First-principles data

GdAgO3 [Pbcm, No. 57] was studied in DFT (r2SCAN), where its density equals 7.64 g/cm³, its energy above competing phases equals 16 meV/atom and its cohesive energy equals 5.03 eV/atom. Sc2PtAl [Pmm2, No. 25] was studied in DFT (r2SCAN), where its plasma frequency equals 3.82 eV, its rms Fermi velocity equals 5.38 ×10⁵ m/s, its resistivity times mean free path equals 18.7 ×10⁻¹⁶ Ω m², its lowest plasma frequency equals 2.06 eV, its highest plasma frequency equals 5.22 eV and its resistivity times mean free path along best axis equals 10.9 ×10⁻¹⁶ Ω m². A N_i center in P4ON6 [Pnnm, No. 58] (chemical potentials set by the host's decomposition products) was studied in r2SCAN with HSE06 band edges, where its formation energy with Fermi level at valence band top (charge +1) equals 2.61 eV, its formation energy with Fermi level at valence band top (charge 0) equals 4.17 eV and its formation energy with Fermi level at valence band top (charge -1) equals 7.32 eV. Hf2Ru3Sb2 [R3m, No. 160] was studied in DFT (r2SCAN), where its bulk over shear modulus equals 1.99, its longitudinal sound speed equals 5.14 km/s, its transverse sound speed equals 2.82 km/s, its mean sound speed equals 3.14 km/s, its Debye temperature equals 356 K and its minimum lattice thermal conductivity equals 0.87 W/(m K).